Calculated properties

1. Cu2Al2SeS3 [C2], holes: HSE06 + SOC maximum PF/τ at 300 K 15 ×10¹⁰ W/(m K² s), maximum PF/τ at 600 K 43 ×10¹⁰ W/(m K² s), maximum PF/τ at 900 K 63 ×10¹⁰ W/(m K² s)
2. AlO<sub>4</sub>P [I-4, tetragonal], conduction electrons: HSE06 + SOC maximum PF/τ at 300 K 3.1 ×10¹⁰ W/(m K² s), maximum PF/τ at 600 K 8.8 ×10¹⁰ W/(m K² s), maximum PF/τ at 900 K 16 ×10¹⁰ W/(m K² s)
3. Bi<sub>2</sub>In<sub>2</sub>Se<sub>5</sub> [P-3m1, trigonal], hole carriers: r2SCAN + SOC (remark: The undoped crystal's own electrons and holes change the coefficient by 10 μV/K or more up to 10²⁰ per cm³ at 300 K, up to 10²¹ at 600 K and up to 10²¹ at 900 K, and the second set's often at heavier doping and lower temperature too. Those values, of which some even have their sign reversed, hang on the overlap, and on giving electrons and holes the same relaxation time. r2SCAN can close a real gap. HSE06 gives these bands no gap) maximum PF/τ at 300 K 3.0 ×10¹⁰ W/(m K² s), maximum PF/τ at 600 K 5.0 ×10¹⁰ W/(m K² s), maximum PF/τ at 900 K 3.4 ×10¹⁰ W/(m K² s)
4. AgSeTl [Pnma, orthorhombic], conduction electrons: r2SCAN + SOC (remark: The undoped crystal's own electrons and holes change the coefficient by 10 μV/K or more up to 10¹⁹ per cm³ at 900 K, and the second set's often at heavier doping and lower temperature too. Those values hang on the gap, and on giving electrons and holes the same relaxation time. r2SCAN usually makes a gap too narrow. HSE06 gives these bands a gap of 0.99 eV) largest ratio of power factor to scattering time at 300 K with a thermopower of at least 100 μV/K in magnitude 9.3 ×10¹⁰ W/(m K² s), largest ratio of power factor to scattering time at 600 K with a thermopower of at least 100 μV/K in magnitude 34 ×10¹⁰ W/(m K² s)
5. Rb3(CO3)F [R-3c], holes: r2SCAN + SOC (remark: The holes are so heavy that they may hop rather than move in bands, which the calculation assumes) maximum PF/τ at 300 K 3.6 ×10¹⁰ W/(m K² s), maximum PF/τ at 600 K 2.5 ×10¹⁰ W/(m K² s), maximum PF/τ at 900 K 1.8 ×10¹⁰ W/(m K² s)
6. CuN<sub>2</sub>Nb [R-3m, rhombohedral], hole carriers: r2SCAN + SOC (remark: The undoped crystal's own electrons and holes change the coefficient by 10 μV/K or more up to 10¹⁸ per cm³ at 600 K and up to 10¹⁹ at 900 K, and the second set's often at heavier doping and lower temperature too. Those values hang on the gap, and on giving electrons and holes the same relaxation time. r2SCAN usually makes a gap too narrow. HSE06 gives these bands a gap of 1.12 eV) maximum PF/τ at 300 K 28 ×10¹⁰ W/(m K² s), maximum PF/τ at 600 K 65 ×10¹⁰ W/(m K² s), maximum PF/τ at 900 K 97 ×10¹⁰ W/(m K² s)
7. zircon ErVO₄, n-type carriers: HSE06 hybrid DFT maximum PF/τ at 300 K 4.4 ×10¹⁰ W/(m K² s), maximum PF/τ at 600 K 12 ×10¹⁰ W/(m K² s), maximum PF/τ at 900 K 20 ×10¹⁰ W/(m K² s)
8. Al<sub>5</sub>N<sub>3</sub>O<sub>3</sub> [Pmm2, orthorhombic], hole carriers: r2SCAN + SOC maximum PF/τ at 300 K 18 ×10¹⁰ W/(m K² s), maximum PF/τ at 600 K 24 ×10¹⁰ W/(m K² s), maximum PF/τ at 900 K 27 ×10¹⁰ W/(m K² s)
9. NdOBr [P4/nmm], holes: HSE06 hybrid DFT maximum PF/τ at 300 K 15 ×10¹⁰ W/(m K² s), maximum PF/τ at 600 K 37 ×10¹⁰ W/(m K² s), maximum PF/τ at 900 K 55 ×10¹⁰ W/(m K² s)
10. Cu<sub>2</sub>GeS<sub>2</sub>Se<sub>2</sub>Zn [Pmn2<sub>1</sub>, orthorhombic], conduction electrons: HSE06 + SOC largest ratio of power factor to scattering time at 300 K with a thermopower of at least 100 μV/K in magnitude 1.6 ×10¹⁰ W/(m K² s), largest ratio of power factor to scattering time at 600 K with a thermopower of at least 100 μV/K in magnitude 15 ×10¹⁰ W/(m K² s)
11. KAl(CO<sub>3</sub>)(OH)<sub>2</sub> [Cmcm, orthorhombic], conduction electrons: HSE06 + SOC maximum PF/τ at 300 K 3.5 ×10¹⁰ W/(m K² s), maximum PF/τ at 600 K 9.6 ×10¹⁰ W/(m K² s), maximum PF/τ at 900 K 18 ×10¹⁰ W/(m K² s)
12. rhombohedral FLaO, conduction electrons: HSE06 + SOC maximum PF/τ at 300 K 17 ×10¹⁰ W/(m K² s), maximum PF/τ at 600 K 30 ×10¹⁰ W/(m K² s), maximum PF/τ at 900 K 38 ×10¹⁰ W/(m K² s)
13. Ca2ZnF6 [P21/c], electrons: r2SCAN + SOC maximum PF/τ at 300 K 3.2 ×10¹⁰ W/(m K² s), maximum PF/τ at 600 K 8.9 ×10¹⁰ W/(m K² s), maximum PF/τ at 900 K 16 ×10¹⁰ W/(m K² s)
14. As<sub>4</sub>Be<sub>2</sub>SiSn [I-4, tetragonal], hole carriers: r2SCAN + SOC (remark: The undoped crystal's own electrons and holes change the coefficient by 10 μV/K or more up to 10¹⁸ per cm³ at 900 K, and the second set's often at heavier doping and lower temperature too. Those values hang on the gap, and on giving electrons and holes the same relaxation time. r2SCAN usually makes a gap too narrow. HSE06 gives these bands a gap of 1.20 eV) largest ratio of power factor to scattering time at 300 K with a thermopower of at least 100 μV/K in magnitude 6.2 ×10¹⁰ W/(m K² s), largest ratio of power factor to scattering time at 600 K with a thermopower of at least 100 μV/K in magnitude 26 ×10¹⁰ W/(m K² s)
15. AsBiTe<sub>3</sub> [P2<sub>1</sub>/m, monoclinic], conduction electrons: r2SCAN + SOC (remark: The undoped crystal's own electrons and holes change the coefficient by 10 μV/K or more up to 10¹⁸ per cm³ at 300 K, up to 10¹⁹ at 600 K and up to 10²⁰ at 900 K, and the second set's often at heavier doping and lower temperature too. Those values hang on the gap, and on giving electrons and holes the same relaxation time. r2SCAN usually makes a gap too narrow. HSE06 gives these bands a gap of 0.40 eV) maximum PF/τ at 300 K 12 ×10¹⁰ W/(m K² s), maximum PF/τ at 600 K 20 ×10¹⁰ W/(m K² s), maximum PF/τ at 900 K 24 ×10¹⁰ W/(m K² s)
16. Ag<sub>6</sub>O<sub>8</sub>SeSi [I4<sub>1</sub>/amd, tetragonal], conduction electrons: HSE06 + SOC maximum PF/τ at 300 K 3.2 ×10¹⁰ W/(m K² s), maximum PF/τ at 600 K 8.4 ×10¹⁰ W/(m K² s), maximum PF/τ at 900 K 16 ×10¹⁰ W/(m K² s)
17. K2NaGaAs2 [Ibam], holes: r2SCAN + SOC maximum PF/τ at 300 K 9.6 ×10¹⁰ W/(m K² s), maximum PF/τ at 600 K 17 ×10¹⁰ W/(m K² s), maximum PF/τ at 900 K 23 ×10¹⁰ W/(m K² s)
18. ordered Hg<sub>0.5</sub>Cd<sub>0.5</sub>Se [Pmn2<sub>1</sub>, orthorhombic], hole carriers: HSE06 + SOC maximum PF/τ at 300 K 4.8 ×10¹⁰ W/(m K² s), maximum PF/τ at 600 K 16 ×10¹⁰ W/(m K² s), maximum PF/τ at 900 K 31 ×10¹⁰ W/(m K² s)
19. PtS [P4<sub>2</sub>/mmc, tetragonal], hole carriers: r2SCAN + SOC (remark: The undoped crystal's own electrons and holes change the coefficient by 10 μV/K or more up to 10¹⁸ per cm³ at 600 K and up to 10¹⁹ at 900 K, and the second set's often at heavier doping and lower temperature too. Those values, of which some even have their sign reversed, hang on the gap, and on giving electrons and holes the same relaxation time. r2SCAN usually makes a gap too narrow. HSE06 gives these bands a gap of 1.48 eV) largest ratio of power factor to scattering time at 300 K with a thermopower of at least 100 μV/K in magnitude 16 ×10¹⁰ W/(m K² s)
20. F<sub>6</sub>KSb [P4<sub>2</sub>/mcm, tetragonal], conduction electrons: r2SCAN + SOC maximum PF/τ at 300 K 3.8 ×10¹⁰ W/(m K² s), maximum PF/τ at 600 K 10 ×10¹⁰ W/(m K² s), maximum PF/τ at 900 K 17 ×10¹⁰ W/(m K² s)
21. B<sub>3</sub>Ba<sub>2</sub>O<sub>9</sub>ScZn [P-1, triclinic], conduction electrons: HSE06 + SOC maximum PF/τ at 300 K 3.2 ×10¹⁰ W/(m K² s), maximum PF/τ at 600 K 8.7 ×10¹⁰ W/(m K² s), maximum PF/τ at 900 K 13 ×10¹⁰ W/(m K² s)
22. anduoite (As<sub>2</sub>Ru), hole carriers: r2SCAN + SOC (remark: The undoped crystal's own electrons and holes change the coefficient by 10 μV/K or more up to 10¹⁸ per cm³ at 600 K and up to 10²⁰ at 900 K, and the second set's often at heavier doping and lower temperature too. Those values hang on the gap, and on giving electrons and holes the same relaxation time. r2SCAN usually makes a gap too narrow. HSE06 gives these bands a gap of 0.97 eV) maximum PF/τ at 300 K 37 ×10¹⁰ W/(m K² s), maximum PF/τ at 600 K 94 ×10¹⁰ W/(m K² s), maximum PF/τ at 900 K 130 ×10¹⁰ W/(m K² s)
23. P<sub>3</sub>Sr [C2/m, monoclinic], hole carriers: r2SCAN + SOC (remark: The undoped crystal's own electrons and holes change the coefficient by 10 μV/K or more up to 10¹⁸ per cm³ at 600 K and up to 10¹⁹ at 900 K, and the second set's often at heavier doping and lower temperature too. Those values, of which some even have their sign reversed, hang on the gap, and on giving electrons and holes the same relaxation time. r2SCAN usually makes a gap too narrow. HSE06 gives these bands a gap of 0.96 eV) maximum PF/τ at 300 K 14 ×10¹⁰ W/(m K² s), maximum PF/τ at 600 K 26 ×10¹⁰ W/(m K² s), maximum PF/τ at 900 K 32 ×10¹⁰ W/(m K² s)